Simulation summary

formula & symmetry & system & method & volume per atom [Å3/atom] \\
\hline
PbS$_{0.889}$Se$_{0.111}$ & Fm$\bar{3}$m & random-alloy phase & r2SCAN+rVV10 & 26.5 \\
HoZnAsO & P4/nmm & - & r2SCAN meta-GGA & 16.9 \\